Computed values

According to DFT-r2SCAN, Ca6Sn2ON (Fm-3m) has a 11 component of the elastic stiffness tensor in Voigt notation of 91.8 GPa, a 12 component of the elastic stiffness tensor in Voigt notation of 43.0 GPa and a 44 component of the elastic stiffness tensor in Voigt notation of 52.2 GPa.